compound	symmetry	system	method	remark	result	expt.
C10H6O6	No. 15	under 4.5 GPa	SOGGA11	-	electron band mass 2.64 mₑ	-
CInTi2 MAX phase	-	-	r2SCAN	-	average interband ε2 from 800 to 2500 nm 24.5; average C_abs/V of a small sphere in water (λ = 700–1350 nm) 5.0 μm² per μm³; average C_abs/V of a small sphere in water (λ = 400–700 nm) 13.6 μm² per μm³	-
S6Tl2UV2	No. 12	-	r2SCAN shifted to the HSE06 gap	-	calculated onset energy in excess of the band gap Eg 0.12 eV; direct absorption onset at α = 10 μm⁻¹ 0.91 eV; direct absorption coefficient at 589 nm 23 per μm; photovoltaic efficiency limit of a 0.5 μm film from direct optical transitions 22.1 %	-
La2Rh2Sn	No. 15	-	r2SCAN	-	intermediate-to-maximum principal plasma frequency ratio 0.85; integrated solar absorptance A_sol of an optically flat surface 46 %; visible light transmittance of a film 10 nm thick 24 %; negative of the ratio of the real to the imaginary part of the permittivity at 800 nm 0.00; reflectance at 800 nm 55 %; polarization contrast in reflectance at 800 nm 9 points	-
Ag3Al2Y	No. 65	-	r2SCAN	-	C11 174 GPa; C12 60.4 GPa; C13 52.0 GPa; C22 159 GPa; C23 69.7 GPa; C33 197 GPa	-
CaLi2Se4Si	No. 121	-	r2SCAN	-	Si 3p orbital occupancy per atom 2.3; Se 4p orbital occupancy per atom 5.0; occupied Se 4p band center relative to the valence band maximum -2.25 eV	-
glassy As38Ge13Se49	-	-	r2SCAN+rVV10	a learned potential made the glass	electronic dielectric constant εel 8.39; static dielectric constant ε0 12.2	-
Fe3GaPt4	No. 47	-	HSE06	-	magnetic moment 1.39 Bohr magnetons per atom	-
Ir4Nb5Pt	No. 123	-	r2SCAN	-	C11 451 GPa; C12 147 GPa; C13 190 GPa; C33 467 GPa; C44 139 GPa; C66 48.7 GPa	-
O10Sn4Ti	No. 2	-	r2SCAN	-	principal EFG component Vzz at the Ti site -2.41 ×10²¹ V/m²; asymmetry parameter of the electric field gradient at Ti 0.85; Ti NQCC (absolute value) 14.4 MHz; highest NQR transition frequency for Ti 2.85 MHz	-
Ba2FeO6Ru	No. 225	-	r2SCAN+U	-	me* (DOS) 7.6 mₑ; Nc at 300 K 5.3e+20 cm⁻³; separation between the lowest conduction band and the next one of the same spin 0.03 eV; effective hole mass 3.5 mₑ; density of states effective mass of holes 8.2 mₑ; effective DOS Nv (T = 300 K) 5.9e+20 cm⁻³	-
AlBCu2Se4	No. 82	-	r2SCAN	-	maximum polar-mode LO frequency ωLO 550 cm-1	-
Ni2Sc3Y	No. 12	-	r2SCAN	-	formation energy -0.22 eV per atom	-
chalcopyrite CuGaS2	I-42d	-	SOGGA	-	calculated max. energy gap near EF 0.902 eV; calculated occupied-unoccupied gap 0.902 eV	band gap 2.5 eV (chalcopyrite, 298 K)
R-3m RbDyS2(10-14) on P63/mmc WSe2(0001)	-	-	r2SCAN+rVV10 with HSE06 band edges	4f levels left out	hole barrier from the film into the substrate -0.145 eV; electron barrier from the substrate into the film 1.58 eV	-
Cu2Si	No. 65	-	r2SCAN	-	perceptual lightness L* 83; colour parameter a* 1; CIELAB yellow-blue coordinate b* 6; CIELAB chroma C* 7	-
Mn3Se4	No. 176	ferromagnetic (0001) planes stacked antiferromagnetically	r2SCAN	-	calculated energy band gap 0.00 eV	-
CSi3Ti5	No. 193	-	r2SCAN	-	electrical resistivity at 300 K 61.0 micro-ohm cm	-
BrClK6O2	No. 65	-	HSE06	-	calculated min. direct gap 2.241 eV	-
Ca3IrO6	No. 14	-	r2SCAN	-	root-mean-square displacement of Ca along one axis at 298 K 0.087 angstrom; root-mean-square displacement of Ir along one axis at 298 K 0.057 angstrom; root-mean-square displacement of O along one axis at 298 K 0.092 angstrom	-
GaN4PZn2	No. 82	N_Ga defect, at the chemical potentials of the host's decomposition phases	r2SCAN with HSE06 band edges	-	defect formation energy with EF halfway between the VBM and CBM 8.33 eV	-
AgGa2Hf3	No. 123	-	PBEsol	without LO-TO splitting	highest phonon wavenumber at q = 0 (without LO–TO splitting) 205 cm-1	-
BaCrRuH6	P43	-	r2SCAN	-	calculated minimum direct band gap 0.72 eV	-
CY4	No. 164	-	r2SCAN	-	saturation magnetization 0.13 T; P(EF) 9 %	-